DFT results

When the (001) surface of GdRuO4 [P21/c] (10.8 Å film) is calculated with r2SCAN meta-GGA (remark: not the ground state; doubtful), the largest spin moment on one atom is 6.756 μB.

We ran DFT (PBEsol) on Au1 Hf1 Mn1 Rh1 [F-43m] and found that its largest spin moment on one atom is 3.762 μB.